| Crystal | Symmetry | System | Functional | E<sub>surf</sub> [J/m²] |
|---|---|---|---|---|
| LiAu7Al2 | I4/mmm | (116) surface | r2SCAN | 0.90 |